Calculated properties

ordered Al0.75Ga0.25O (space group #1); HSE06 (remark: doubtful: it includes the strain energy of another functional's geometry); mixing energy relative to GaO and AlO in the Imm2 structure: -25.08 meV per atom